First-principles data

When Na2SiSeO6 in R3 is calculated with DFT (PBEsol), the formation energy from the elements is -1.71 eV/atom.